Calculated properties

- C34H42N6NiS4 (P-1): rev-vdW-DF2 volume of the conventional unit cell 867.1 Å³, number of formula units Z 1, volume per atom 9.966 Å³
- hexagonal LiNiSn (P6̄2m, No. 189): r2SCAN cell volume V (Z = 3) 140.0 Å³
- monoclinic ScHf₂VC₄ (P2/m, No. 10): r2SCAN unit cell volume 92.14 Å³, number of formula units Z 1, volume per atom 11.52 Å³
- orthorhombic Pt₃₁IrS₃₂ (Immm, No. 71): r2SCAN volume of the conventional unit cell (128 atoms) 2387 Å³
- NaLiWO4 (I-4): r2SCAN unit cell volume 224.5 Å³, number of formula units Z 2
- YRh3CdIn (P3m1): r2SCAN volume of the unit cell (6 atoms) 103.9 Å³
- HfCoNiIn (I-4m2): PBEsol cell volume V (Z = 2) 117.9 Å³
- trigonal Cd₃SSe₂ (P3̄m1, No. 164): PBEsol volume of the unit cell 128.0 Å³, number of atoms in the cell 6, volume per atom 21.33 Å³
- NbRuIrCo (Pmmm): SevenNet-l3i5 (machine-learned potential) volume of the unit cell (Z = 1) 57.15 Å³, volume per atom 14.29 Å³
- tetragonal Na₄WO₅ (I4, No. 79): HSE06 unit cell volume 255.2 Å³, number of formula units Z 2, volume per atom 12.76 Å³
- Co3Cu (P63/mmc): AM05 conventional cell volume 84.36 Å³, number of atoms in the cell 8, volume per atom 10.55 Å³
- zinc-blende gallium nitride: GFN1-xTB (tight binding) volume of the unit cell 103.3 Å³, number of atoms in the cell 8, volume per atom 12.91 Å³
- orthorhombic iron(II,III) oxide (Fe₃O₄) (Cmc2₁, No. 36): r²SCAN+U unit cell volume (28 atoms) 277.2 Å³, volume per atom 9.900 Å³
- tetragonal BeHg₃Te₄ (I4̄2m, No. 121): MACE-MPA-0 (machine-learned potential) unit cell volume (16 atoms) 528.8 Å³
- monoclinic ZnHgWO₄ (Cc, No. 9): MACE-MPA-0+D3(BJ) (machine-learned potential) cell volume 435.7 Å³, number of formula units Z 4, volume per atom 15.56 Å³
- tetragonal Pd₅SnSi (P4/mmm, No. 123): HISS volume of the unit cell (Z = 1) 108.2 Å³
- Ti5Sb3 (Pnma): r2SCAN unit cell volume 611.5 Å³, number of atoms in the cell 32
- orthorhombic Li₂CaSi (Pmmn, No. 59): r2SCAN volume of the conventional unit cell 166.2 Å³, number of formula units Z 2
- GeSi11 (P3m1): r²SCAN+SOC volume of the unit cell (Z = 1) 244.2 Å³
- hexagonal AuZn (P6₃/mmc, No. 194): PET-MAD-S 1.6 (machine-learned potential) unit-cell volume (Z = 2) 73.24 Å³, volume per atom 18.31 Å³
- BaSrHgGe (F-43m): r2SCAN conventional cell volume 513.2 Å³, number of atoms in the cell 16
- orthorhombic TiMoSi₄ (F222, No. 22): PBE unit cell volume 332.9 Å³, number of formula units Z 4
- tetragonal CaCo₂Si₂ (I4/mmm, No. 139): r2SCAN unit cell volume 147.1 Å³, number of atoms in the cell 10, volume per atom 14.71 Å³
- NaCl-type barium polonide: r²SCAN+rVV10 unit cell volume (8 atoms) 365.2 Å³
- tetragonal magnesium selenide (MgSe) (P4₂/mnm, No. 136): PBEsol volume of the conventional unit cell 218.3 Å³, number of atoms in the cell 8
- rhombohedral cesium germanium iodide (CsGeI₃) (R3m, No. 160): PBE volume of the unit cell (hexagonal axes, 15 atoms) 686.6 Å³, volume per atom 45.77 Å³
- cubic BaFeO₃ (Pm3̄m, No. 221): BEEF-vdW unit-cell volume (Z = 1) 62.83 Å³
- monoclinic BaPtP₆ (C2/m, No. 12): vdW-DF conventional cell volume (Z = 2) 387.4 Å³
- tetragonal In₂SbBi (I4̄2d, No. 122): MACE-MPA-0 (machine-learned potential) unit-cell volume 602.7 Å³, number of atoms in the cell 16
- hexagonal B₁₀O₉N₄ (P6̄, No. 174): r2SCAN volume of the unit cell 812.8 Å³, number of formula units Z 3, volume per atom 11.78 Å³
- orthorhombic Sr₂Cu₄Zn₅ (Fmmm, No. 69): r2SCAN conventional cell volume 802.1 Å³, number of formula units Z 4
- tetragonal WGaSi (P4/nmm, No. 129): r2SCAN cell volume V (6 atoms) 86.10 Å³